DFT-PBEsol run on BaMgTiSe4 [P4/nbm] finished: unit-cell volume = 422.1 Å³, number of formula units Z = 2
r2SCAN+rVV10 run on In2SiSe5 [Pc] finished: unit-cell volume = 1794 Å³, number of atoms in the cell = 64
DFT-r2SCAN run on KTl3Cr2O8 [P-3m1] finished: unit-cell volume = 248.6 Å³, number of atoms in the cell = 14
vdW-DF-cx run on Ta2Mo [C2/m] finished: unit-cell volume (6 atoms) = 101.0 Å³, volume per atom = 16.84 Å³
PBE0 run on Al2Ga2NAs3 [Cm] finished: unit-cell volume (Z = 2) = 307.5 Å³, volume per atom = 19.22 Å³
MACE-MPA-0 (machine-learned potential) run on zirconium(IV) oxide [Pbcn] finished: unit-cell volume = 155.9 Å³, number of formula units Z = 4
r2SCAN+rVV10 run on CsTlY2Te4 [P2/m] finished: unit-cell volume (8 atoms) = 296.6 Å³
PET-MAD-S 1.6 (machine-learned potential) run on LiBeAs [P63/mmc] finished: unit-cell volume = 94.58 Å³, number of atoms in the cell = 6, volume per atom = 15.76 Å³
SevenNet-l3i5 (machine-learned potential) run on MnNi6Hg [P4/mmm] finished: unit-cell volume = 96.32 Å³, number of atoms in the cell = 8, volume per atom = 12.04 Å³
MACE-MPA-0 (machine-learned potential) run on NbCo6Ge3Si3 [P6mm] finished: unit-cell volume (Z = 1) = 161.4 Å³
SevenNet-l3i5 (machine-learned potential) run on HfRu4Pt [F-43m] finished: unit-cell volume = 376.3 Å³, number of atoms in the cell = 24, volume per atom = 15.68 Å³
PET-OMAD-S (machine-learned potential) run on D019 Ni3Sn finished: unit-cell volume = 99.38 Å³, number of formula units Z = 2, volume per atom = 12.42 Å³